Calculated properties

compound  space group  case  method  result
rutile GeO2  P42/mnm  +4.5% shear strain between [001] and [110]  rigid-ion Morse (force field)  lowest zone-center optical phonon frequency (negative if imaginary) 206.2 cm^-1
Mg2ZrLi  P4/mmm  on the lattice of Mg2ZrCu  hybrid DFT (HSE06)  calculated E_gap 0.00 eV